Compound & Symmetry & Method & Remark & Total magnetic moment [μB per formula unit] \\
\hline
cubic Lu$_2$CaSe$_4$ & Fd-3m & r2SCAN+rVV10 & - & 0.00 \\
WCu & Fd-3m & r²SCAN & - & 0.00 \\
monoclinic Al$_6$RuFe$_5$ & P2/m & r²SCAN & - & 0.00 \\
trigonal Al$_2$NbTi$_3$C$_2$ & P3m1 & DFT-LDA & - & 0.00 \\
SrRhCuP2 & P4/nmm & r²SCAN & - & 0.00 \\
Cu2NiSn & F-43m & r2SCAN+rVV10 & - & 0.00 \\
rhombohedral LuTlSe$_2$ & R-3m & HSE06+D3 & - & 0.00 \\
trigonal K$_3$TlTe$_2$O$_6$ & P-3 & HSE & - & 0.00 \\
tetragonal InAcTe$_2$ & I4$_1$/amd & rev-vdW-DF2 & - & 0.00 \\
MnCoNi4 & Pmmm & DFT-LDA & - & 4.62 \\
tetragonal Zn$_2$Co$_4$MnTi & P4/mmm & GGA-PBEsol & - & 3.29 \\
MnZrO3 & R-3 & r2SCAN+U & - & 0.00 \\
La2C & P-3m1 & r2SCAN+rVV10 & - & 0.00 \\
VO2 & I4/mmm & GGA-PBEsol & other calculations of this phase find no net moment & 0.94 \\
rhombohedral TiO$_2$H & R3m & r²SCAN & - & 1.0 \\
rhombohedral CrTi$_4$N$_5$ & R-3m & BEEF-vdW & another spin order may be lower & 2.31 \\
orthorhombic Ti$_2$MoHfO$_8$ & C222 & TPSS & another spin order may be lower & 1.98 \\
LiMn(CO3)2 & P-1 & HSE & - & 0.00 \\
tetragonal Al$_4$Cr$_2$Sc & I4/mmm & r²SCAN & - & 0.13 \\
monoclinic CoNiBa$_2$N$_2$ & C2/m & r²SCAN & - & 0.00 \\
Y2MgGeO6 & R3 & r²SCAN & - & 0.00 \\
Ti6Rh5Ge & Immm & r²SCAN & - & 0.00 \\
orthorhombic CoFeP & Pnma & GGA-PBE & - & 1.99 \\
tetragonal Mn$_7$GeN$_2$ & P4/mmm & r2SCAN+rVV10 & - & 2.58 \\